{"compound": "ScWN₃", "space_group": "R3c", "system": "tungsten-on-scandium antisite defect, in equilibrium with the phases into which the crystal would decompose", "method": "r2SCAN with HSE06 band edges", "remark": "further charges may be stable", "formation energy with Fermi level at valence band top (charge +3) [eV]": -4.78, "formation energy with Fermi level at valence band top (charge +2) [eV]": -2.36}
{"compound": "CaAgSb", "space_group": "Pnma", "system": "interstitial hydrogen, in the growth that favours it most", "method": "r2SCAN with HSE06 band edges", "formation energy with Fermi level at valence band top (charge +1) [eV]": 1.76, "formation energy with Fermi level at valence band top (charge 0) [eV]": 1.40, "formation energy with Fermi level at valence band top (charge -1) [eV]": 1.41}
{"compound": "ordered Hg₀.₅Zn₀.₅Te", "space_group": "P-4m2", "system": "lithium dopant on a mercury site, in the growth that favours it most", "method": "r2SCAN+rVV10 with HSE06 band edges", "formation energy with Fermi level at valence band top (charge +1) [eV]": 1.14, "formation energy with Fermi level at valence band top (charge 0) [eV]": 0.52, "formation energy with Fermi level at valence band top (charge -1) [eV]": 0.54}
{"compound": "Sr₂GaAlSe₅", "space_group": "Cmc2₁", "system": "missing aluminum atom, in the growth that favours it most", "method": "r2SCAN+rVV10 with HSE06 band edges", "remark": "further charges may be stable", "formation energy with Fermi level at valence band top (charge +3) [eV]": 0.56, "formation energy with Fermi level at valence band top (charge +2) [eV]": 0.37, "formation energy with Fermi level at valence band top (charge +1) [eV]": 0.43, "formation energy with Fermi level at valence band top (charge 0) [eV]": 1.56, "formation energy with Fermi level at valence band top (charge -1) [eV]": 2.47, "formation energy with Fermi level at valence band top (charge -2) [eV]": 3.40}
{"compound": "Sc6MoO12", "space_group": "R-3", "system": "F on O's site, site 18f at 0.03 0.18 0.88, in the growth that favours it most", "method": "r2SCAN with HSE06 band edges", "remark": "further charges may be stable", "formation energy with Fermi level at valence band top (charge +1) [eV]": -2.76}
{"compound": "HgGa₄P₄Se", "space_group": "R3m", "system": "carbon dopant on a phosphorus site, site 3a at 0 0 0.84, in the growth that favours it most", "method": "r2SCAN with HSE06 band edges", "formation energy with Fermi level at valence band top (charge 0) [eV]": 3.04, "formation energy with Fermi level at valence band top (charge -1) [eV]": 3.10}
{"compound": "anatase TiO₂", "system": "selenium dopant on an oxygen site, in the growth that favours it most", "method": "r2SCAN with HSE06 band edges", "remark": "further charges may be stable", "formation energy with Fermi level at valence band top (charge +3) [eV]": -3.77, "formation energy with Fermi level at valence band top (charge 0) [eV]": 2.94}
{"compound": "BaTiO₃", "space_group": "C222₁", "system": "missing oxygen atom, site 4b at 0 0.52 0.25, in the growth that favours it most", "method": "r2SCAN with HSE06 band edges", "remark": "further charges may be stable", "formation energy with Fermi level at valence band top (charge +2) [eV]": -6.94, "formation energy with Fermi level at valence band top (charge +1) [eV]": -3.35, "formation energy with Fermi level at valence band top (charge 0) [eV]": 0.26}